When Ag2Ta4O11 (silver tantalum oxide) (R-3c, #167) is calculated with DFT-r2SCAN, the Vzz(Ag) is 2.12 ×10²¹ V/m² and the η of the EFG at Ag is 0.00.
We ran DFT-r2SCAN on RaSrPdF6 (Aea2) and found that its Vzz(Ra) is -9.29 ×10²¹ V/m², its η of the EFG at Ra is 0.59, its Vzz(Sr) is 4.70 ×10²¹ V/m², its η of the EFG at Sr is 0.13, its Sr quadrupolar coupling constant CQ (absolute value) is 34.6 MHz and its highest-frequency Sr NQR line is 5.76 MHz.
We ran DFT-r2SCAN on intermetallic Ca2PtGa3 (P63/mmc, #194) and found that its Vzz(Ca) is 1.55 ×10²¹ V/m², its η of the EFG at Ca is 0.00, its Ca quadrupolar coupling constant CQ (absolute value) is 1.53 MHz, its highest-frequency Ca NQR line is 0.328 MHz, its Vzz(Ga) is -5.81 ×10²¹ V/m² and its η of the EFG at Ga is 0.36.
We ran r2SCAN+rVV10 on K2AuInI6 (potassium gold indium iodide) (R3, #146) and found that its Vzz(In) is 3.21 ×10²¹ V/m², its η of the EFG at In is 0.00, its In quadrupolar coupling constant CQ (absolute value) is 59.9 MHz and its highest-frequency In NQR line is 9.99 MHz.